Within PET-OMat-S+D3(BJ) (machine-learned potential), monoclinic Cd4Te3S [Cm] is found to have a cell volume V of 514.1 Å³ and a number of atoms in the cell of 16.
trigonal B2NP [P3m1] was studied in LDA, where its unit cell volume equals 34.07 Å³, its number of atoms in the cell equals 4 and its volume per atom equals 8.518 Å³.
rock-salt TmAs [Fm-3m] was studied in MACE-MPA-0 (machine-learned potential), where its unit-cell volume (Z = 4) equals 190.3 Å³.
A15 Zr3Au [Pm-3n] was studied in r²SCAN+D4, where its volume of the conventional unit cell (8 atoms) equals 166.2 Å³ and its volume per atom equals 20.78 Å³.
cubic Ga4As3Bi [P-43m] was studied in mBEEF, where its unit cell volume equals 202.2 Å³, its number of atoms in the cell equals 8 and its volume per atom equals 25.27 Å³.
trigonal In2GaAl3Sb6 (indium gallium aluminum antimonide) [P3m1] was studied in SOGGA, where its unit cell volume equals 367.0 Å³, its number of atoms in the cell equals 12 and its volume per atom equals 30.58 Å³.
Within PBE, 4H-germanium is found to have a volume of the unit cell of 191.0 Å³ and a number of atoms in the cell of 8.
PbPtO4 [Cmmm] was studied in PBEsol, where its unit cell volume (12 atoms) equals 150.4 Å³.
Cu3Au2Sn [C2/m] was studied in LDA (remark: doubtful: it relaxed to a cell whose proportions differ from the given one's by over 8%), where its conventional cell volume (12 atoms) equals 177.8 Å³.
tetragonal Ti-Cu-Ni-Al compound Ti2CuNi3Al2 [P-4m2] was studied in LDA, where its conventional cell volume (8 atoms) equals 97.81 Å³.
La2Au6Si [P-3m1] was studied in PET-MAD-S 1.6 (machine-learned potential), where its unit-cell volume (Z = 1) equals 190.0 Å³.
SrRhO3 [Imma] was studied in PBEsol, where its unit cell volume equals 239.7 Å³ and its number of formula units Z equals 4.
Within rigid-ion Morse (force field), cubic Sr7CaSn8O24 (strontium calcium tin oxide) [Pm-3m] is found to have a unit-cell volume of 535.9 Å³, a number of formula units Z of 1 and a volume per atom of 13.40 Å³.
Within PBEsol, monoclinic Pb3Sn2CdS6 (lead tin cadmium sulfide) [C2/m] is found to have a volume of the conventional unit cell of 576.8 Å³ and a number of atoms in the cell of 24.
LuSeH [P-6m2] was studied in TM (remark: doubtful: the cell isn't fully relaxed), where its unit-cell volume (3 atoms) equals 46.04 Å³ and its volume per atom equals 15.35 Å³.
monoclinic GaIn4BSb6 [Cm] was studied in PBEsol, where its unit cell volume equals 730.4 Å³, its number of atoms in the cell equals 24 and its volume per atom equals 30.43 Å³.
Within r²SCAN+rVV10, orthorhombic Sc3InN4 (scandium indium nitride) [Pmmm] is found to have a conventional cell volume of 93.02 Å³, a number of formula units Z of 1 and a volume per atom of 11.63 Å³.
hexagonal Cu7Sb (copper antimonide) [P-6m2] was studied in r2SCAN, where its conventional cell volume (8 atoms) equals 102.8 Å³ and its volume per atom equals 12.85 Å³.
Within MS-PBEl, Hf2TiNbN [P4/mmm] is found to have a unit cell volume (Z = 1) of 82.09 Å³.
Within HISS, rhombohedral HgCd4S3Te2 [R3m] is found to have a volume of the conventional unit cell (hexagonal axes) of 862.1 Å³ and a number of formula units Z of 3.
monoclinic K3AcNp2Te6 (potassium actinium neptunium telluride) [C2/m] was studied in r²SCAN+rVV10, where its conventional cell volume (24 atoms) equals 915.8 Å³.
Within r2SCAN, monoclinic Sc-Ir-Ru-Pt compound Sc6IrRuPt4 [C2/m] is found to have a unit cell volume (Z = 2) of 413.9 Å³ and a volume per atom of 17.25 Å³.
hexagonal Cr-Ni compound CrNi5 [P-62m] was studied in r2SCAN, where its volume of the conventional unit cell equals 65.39 Å³ and its number of formula units Z equals 1.
cubic sodium hexafluoroantimonate [Fm-3m] was studied in r2SCAN, where its volume of the conventional unit cell equals 575.7 Å³ and its number of atoms in the cell equals 32.
Within r²SCAN+U, MnTe2 [P-3m1] is found to have a unit cell volume (Z = 1) of 84.12 Å³ and a volume per atom of 28.04 Å³.
Within PBEsol, trigonal BeCd5S3Se3 [P3m1] is found to have a unit cell volume (12 atoms) of 295.4 Å³.
tetragonal Sc2Ru5SnB2 (scandium ruthenium tin boride) [P4/mbm] was studied in r2SCAN, where its unit cell volume (20 atoms) equals 275.2 Å³.
Within r²SCAN+rVV10, RuPtSb6 [C2/m] is found to have a unit-cell volume (32 atoms) of 810.9 Å³.
tetragonal CsLi2BaCl5 (cesium lithium barium chloride) [P4/mmm] was studied in r²SCAN+rVV10, where its cell volume V equals 236.7 Å³ and its number of atoms in the cell equals 9.
hexagonal sodium zinc antimonide [P63mc] was studied in PBE, where its volume of the unit cell equals 161.2 Å³ and its number of formula units Z equals 2.
cubic potassium hexafluoronickelate(IV) [Fm-3m] was studied in PET-OMat-S (machine-learned potential), where its cell volume V equals 561.6 Å³, its number of formula units Z equals 4 and its volume per atom equals 15.60 Å³.
tetragonal K-Ba-Mg-Pt compound K2BaMgPt [P4/nmm] was studied in PBEsol, where its unit cell volume equals 436.1 Å³, its number of atoms in the cell equals 10 and its volume per atom equals 43.61 Å³.